r2SCAN+rVV10 predicts that a (111)-oriented surface of UP2S7 [Fddd] (half a layer of S termination above half a layer of S and S) has a moment within spheres of topmost atoms (U) of 1.89 μB.
r²SCAN gives the (100) surface of MnPd5S [P4/mmm] (ending in half a plane of MnPd2 over Pd3S) a moment within spheres of topmost atoms (Mn) of 4.31 μB.
r²SCAN predicts that a (10-10)-oriented surface of PuGa2 intermetallic [P6/mmm] (half a layer of Pu termination above Ga) has a moment within spheres of topmost atoms (Pu) of 5.29 μB.
r²SCAN gives the (001) surface of PrCo2P2 [I4/mmm] (ending in half a plane of Pr over P) (remark: 4f moments left out) a moment within spheres of topmost atoms (Co) of 0.78 μB.